Calculated properties

[r²SCAN] orthorhombic Ti2GaSi in #38: Drude plasma energy ħΩ_p = 3.36 eV, Fermi velocity vF (rms) = 3.64 ×10⁵ m/s, bulk resistivity × electron mean free path = 16.2 ×10⁻¹⁶ Ω m², ωp,min = 2.76 eV, ħω_p (max) = 4.24 eV, electrical resistivity times electron mean free path (ρ·λ) for transport along the best axis = 10.2 ×10⁻¹⁶ Ω m²